## tetragonal anhydrous lithium hydroxide (P4/nmm)
r2SCAN+rVV10 results
c$_v$ at 298 K: 1.98 kJ/(kg K)

## BaAsS3 (P21/c)
r2SCAN+rVV10 results
c$_v$ at 298 K: 0.368 kJ/(kg K)